Ce3Os (Pnma)
functional: r²SCAN
energy above the hull (EAH): 16 meV atom⁻¹
crystal binding energy relative to isolated atoms: 5.15 eV atom⁻¹
N(E_F): 1.74 per eV per atom
bare Sommerfeld coefficient: 16.40 mJ/(mol K²)
D_calc: 8.97 g/cc
ΔH_f (incl. SOC): -0.127 eV atom⁻¹

Ca8Pd3Pt2 (Cmmm)
functional: r²SCAN
energy above the hull (EAH): 36 meV atom⁻¹
crystal binding energy relative to isolated atoms: 3.79 eV atom⁻¹
N(E_F): 0.32 per eV per atom
bare Sommerfeld coefficient: 9.8 mJ/(mol K²)
D_calc: 5.04 g/cc
ΔH_f (incl. SOC): -0.666 eV atom⁻¹

LaAu11Al (C2/m)
functional: r²SCAN
energy above the hull (EAH): 15 meV atom⁻¹
crystal binding energy relative to isolated atoms: 3.80 eV atom⁻¹
N(E_F): 0.28 per eV per atom
bare Sommerfeld coefficient: 8.7 mJ/(mol K²)
D_calc: 15.68 g/cc
ΔH_f (incl. SOC): -0.334 eV atom⁻¹

Ir2MoAl (P4/mmm)
functional: r²SCAN
energy above the hull (EAH): 11 meV atom⁻¹
crystal binding energy relative to isolated atoms: 6.55 eV atom⁻¹
N(E_F): 0.24 per eV per atom
bare Sommerfeld coefficient: 2.24 mJ/(mol K²)
D_calc: 14.95 g/cc
ΔH_f (incl. SOC): -0.661 eV atom⁻¹

Cu2AlSe2S (Cc)
functional: r²SCAN
energy above the hull (EAH): 16 meV atom⁻¹
crystal binding energy relative to isolated atoms: 3.86 eV atom⁻¹
N(E_F): 0.57 per eV per atom
bare Sommerfeld coefficient: 7.98 mJ/(mol K²)
D_calc: 4.73 g/cc

Y2Sc3Sn2 (C2/m)
functional: r²SCAN
energy above the hull (EAH): 87 meV atom⁻¹
crystal binding energy relative to isolated atoms: 4.40 eV atom⁻¹
N(E_F): 0.62 per eV per atom
bare Sommerfeld coefficient: 10.22 mJ/(mol K²)
D_calc: 4.86 g/cc
ΔH_f (incl. SOC): -0.567 eV atom⁻¹

La2Rh2Ir3B4 (Fmmm)
functional: r²SCAN
energy above the hull (EAH): 37 meV atom⁻¹
crystal binding energy relative to isolated atoms: 6.68 eV atom⁻¹
N(E_F): 0.27 per eV per atom
bare Sommerfeld coefficient: 7.0 mJ/(mol K²)
D_calc: 11.59 g/cc
ΔH_f (incl. SOC): -0.769 eV atom⁻¹

Na3Pt4Ge4 (I-43m)
functional: r²SCAN
energy above the hull (EAH): 0.0 meV atom⁻¹
crystal binding energy relative to isolated atoms: 4.31 eV atom⁻¹
N(E_F): 0.26 per eV per atom
bare Sommerfeld coefficient: 6.8 mJ/(mol K²)
D_calc: 8.51 g/cc
ΔH_f (incl. SOC): -0.522 eV atom⁻¹